First-principles data

- Ni3Sn4 (C2/m, monoclinic): DFT (r2SCAN) thermal expansion coefficient along the a axis at room temperature 15.0 10⁻⁶/K, thermal expansion coefficient along the b axis at room temperature 12.8 10⁻⁶/K, linear thermal expansion coefficient along the c axis at room temperature 12.3 10⁻⁶/K [measured: linear thermal expansion coefficient 13.7 10⁻⁶/K (monoclinic), linear thermal expansion coefficient 14 10⁻⁶/K]
- Bi2Mg2Sr (I4/mmm, tetragonal), -1% biaxial strain in the (001) plane: DFT-PBEsol (remark: without LO-TO splitting) ω_max(Γ) 248 cm⁻¹
- AsMo (P-6m2, hexagonal), -2% uniaxial strain along [0001]: rSCAN DOS within ~0.2 eV of EF 0.469 states/eV per atom, average vF 5.257 10⁵ m/s, strain energy 6.718 meV/atom, stress along the uniaxial loading direction (positive for tension) -6.678 GPa
- CScTeY (P6_3mc, hexagonal): hybrid DFT (HSE06) computed VBM–CBM gap 0.00 eV
- C14H16N2S (P-1, triclinic): r²SCAN+rVV10 bulk elastic modulus 10 GPa
- Al2CoFeIr2Zr2 (P-4m2, tetragonal): DFT (r2SCAN) E_f -0.73 eV atom⁻¹
- As2CeCs2O6 (C2/m, monoclinic): hybrid DFT (HSE06) computed VBM–CBM gap 2.51 eV
- O32V25 (P1, triclinic): r²SCAN+U, at 300 K with vibrations atomic volume at room temperature with phonon contributions (r2SCAN+U) 10.56 Å³/atom